formula; space group; theory; result
Ba2NiRh; R3m; r²SCAN+rVV10; "layer thickness between outermost nuclei 4.05 Å; layer strain when freed 0.3 %; layer spacing in the crystal 8.39 Å; shortest contact between layers 4.97 Å"
monoclinic NbVTe₄; P2/m, monoclinic; r²SCAN+rVV10; "layer thickness between outermost nuclei 3.66 Å; layer spacing in the crystal 7.03 Å; shortest contact between layers 4.01 Å"
monoclinic NiAsTe₄; P2/m, monoclinic; r²SCAN+rVV10; "layer thickness between outermost nuclei 3.27 Å; layer spacing in the crystal 6.15 Å; shortest contact between layers 3.47 Å"
monoclinic Zn₃In₂F₈; C2/m, monoclinic; r²SCAN+rVV10; "layer thickness between outermost nuclei 5.12 Å; layer strain when freed 0.0 %; layer spacing in the crystal 6.73 Å; shortest contact between layers 3.36 Å"